Simulation summary

[r²SCAN+rVV10] monoclinic CaCe2Rb3S6 (No. 12): E_hull = 0.0 meV per atom, cohesive energy = 4.71 eV atom⁻¹, DOS at the Fermi level = 0.90 per eV per atom, γ_band = 25.3 mJ/(mol K²), theoretical density = 3.74 g/cm3
[r²SCAN] Fe2PS3 (Pm): E_hull = 26 meV per atom, cohesive energy = 4.08 eV atom⁻¹, DOS at the Fermi level = 0.10 per eV per atom, γ_band = 1.38 mJ/(mol K²), theoretical density = 4.87 g/cm3
[r²SCAN] Ti2As (I4/mmm): E_hull = 5 meV per atom, cohesive energy = 5.01 eV atom⁻¹, DOS at the Fermi level = 0.60 per eV per atom, γ_band = 4.26 mJ/(mol K²), theoretical density = 5.94 g/cm3
[r²SCAN] RuBiAs (P21/c): E_hull = 88 meV per atom, cohesive energy = 3.95 eV atom⁻¹, DOS at the Fermi level = 0.49 per eV per atom, γ_band = 3.48 mJ/(mol K²), theoretical density = 10.04 g/cm3, ΔHf (incl. SOC) = -0.121 eV atom⁻¹
[r²SCAN] MgHfAu6 (C2/m): E_hull = 26 meV per atom, cohesive energy = 4.01 eV atom⁻¹, DOS at the Fermi level = 0.32 per eV per atom, γ_band = 6.00 mJ/(mol K²), theoretical density = 16.27 g/cm3, ΔHf (incl. SOC) = -0.453 eV atom⁻¹
[r²SCAN] tetragonal Ru5Sc4V (No. 123): E_hull = 11 meV per atom, cohesive energy = 5.77 eV atom⁻¹, DOS at the Fermi level = 0.51 per eV per atom, γ_band = 12.0 mJ/(mol K²), theoretical density = 7.81 g/cm3
[r²SCAN] trigonal FeGa2Rh3 (No. 164): E_hull = 1 meV per atom, cohesive energy = 5.05 eV atom⁻¹, DOS at the Fermi level = 0.54 per eV per atom, γ_band = 7.62 mJ/(mol K²), theoretical density = 10.38 g/cm3
[r²SCAN] orthorhombic AlPdSr (No. 57): E_hull = 13 meV per atom, cohesive energy = 3.83 eV atom⁻¹, DOS at the Fermi level = 0.41 per eV per atom, γ_band = 2.88 mJ/(mol K²), theoretical density = 5.30 g/cm3